At the r2SCAN level, Sc5Bi4Se (I4/mmm) shows a cell volume V of 517.0 Å³ and a number of atoms in the cell of 20.

According to rigid-ion Morse (force field), SrCaZr2O6 (Cmmm) has a unit cell volume (20 atoms) of 274.8 Å³.

According to r²SCAN+rVV10, Cs3Bi2Cl9 (cesium nonachlorodibismuthate) (P-3m1, #164) has a unit cell volume of 462.3 Å³, a number of formula units Z of 1 and a volume per atom of 33.02 Å³.

At the PBEsol level, ZrO2 (zirconia) (P3121, #152) shows a volume of the unit cell of 225.0 Å³ and a number of formula units Z of 3.

At the r2SCAN level, KHf2AsSe3 (P-1, #2) shows a unit cell volume (14 atoms) of 411.5 Å³.

At the HSE06 level, SrAl2PtPb (I4mm, #107) shows a volume of the unit cell of 228.1 Å³ and a number of formula units Z of 2.

According to r2SCAN, Be2AsP7 (P1, #1) has a unit cell volume of 177.7 Å³ and a number of formula units Z of 1.

According to MACE-MPA-0 (machine-learned potential), NaAgO2 (C2/m, #12) has a unit cell volume (8 atoms) of 109.7 Å³.